Computed values

1. CoCdCs2O4 [I-4, tetragonal]: r²SCAN unit cell volume (16 atoms) 315.0 Å³
2. Sn2GeSiO8 [I-4, tetragonal]: PBE cell volume V (24 atoms) 251.4 Å³
3. ZrSi2N4 [Cc, monoclinic]: r²SCAN cell volume (56 atoms) 682.1 Å³, volume per atom 12.18 Å³
4. Al2GdCeO6 [Imm2, orthorhombic]: r²SCAN+U unit cell volume 211.0 Å³, number of atoms in the cell 20, volume per atom 10.55 Å³
5. InAlGa2AsP3 [Cm, monoclinic]: MACE-MPA-0 (machine-learned potential) volume of the unit cell 365.1 Å³, number of formula units Z 2
6. CoPtGeSi [Pm]: PET-OMat-S (machine-learned potential) unit-cell volume 115.1 Å³, number of formula units Z 2, volume per atom 14.38 Å³
7. LaAg2Ca [Fm-3m, cubic]: HISS unit-cell volume (16 atoms) 438.5 Å³, volume per atom 27.41 Å³
8. Ni3CoNb2Si4 [C222, orthorhombic]: SevenNet-0 (machine-learned potential) unit cell volume (Z = 2) 262.4 Å³, volume per atom 13.12 Å³
9. GaIn4P5 [Imm2, orthorhombic]: PBEsol unit cell volume 485.1 Å³, number of formula units Z 2
10. WTa3N4 [C2, monoclinic]: MACE-MPA-0 (machine-learned potential) cell volume 170.7 Å³, number of atoms in the cell 16, volume per atom 10.67 Å³
11. Cd2BaCs2S4 [C2/m, monoclinic]: PBEsol unit-cell volume (18 atoms) 559.1 Å³
12. ZnAgSr [P-62m, hexagonal]: vdW-DF2 (remark: doubtful: it relaxed to a cell whose proportions differ from the given one's by over 8%) cell volume 254.2 Å³, number of atoms in the cell 9
13. TaAl2 [Cmmm]: SevenNet-l3i5 (machine-learned potential) conventional cell volume (12 atoms) 195.7 Å³, volume per atom 16.31 Å³
14. Ga3Al5N8 [P-4, tetragonal]: PET-OMat-S (machine-learned potential) unit cell volume 176.9 Å³, number of formula units Z 1, volume per atom 11.05 Å³
15. ZnWO4 [I41/a]: r²SCAN unit cell volume 267.8 Å³, number of formula units Z 4
16. CuPt14Mn [P4/mmm, tetragonal]: r²SCAN volume of the conventional unit cell 239.8 Å³, number of formula units Z 1
17. zirconium(IV) nitride (Zr3N4) [P2_1/m, monoclinic]: r²SCAN conventional cell volume (14 atoms) 196.8 Å³
18. Ga3In3NPSb4 [Pmm2, orthorhombic]: r²SCAN volume of the conventional unit cell 319.1 Å³, number of formula units Z 1
19. cubic FeBaO3 [Pm-3m, cubic]: r²SCAN unit cell volume 61.21 Å³, number of formula units Z 1
20. TiAg2Na2S4 [I-42m, tetragonal]: r²SCAN+rVV10 cell volume V 435.8 Å³, number of formula units Z 2
21. NaI [Fm-3m]: PBEsol cell volume V (Z = 4) 262.3 Å³
22. NiCuYS4 [Pc, monoclinic]: r²SCAN+rVV10 cell volume V 978.9 Å³, number of formula units Z 8
23. ZrHf4S9Te [P3m1, trigonal]: r²SCAN+D3(BJ) unit cell volume 345.6 Å³, number of atoms in the cell 15
24. AlNi4CuP [P4/mmm, tetragonal]: SevenNet-0 (machine-learned potential) conventional cell volume 81.57 Å³, number of formula units Z 1, volume per atom 11.65 Å³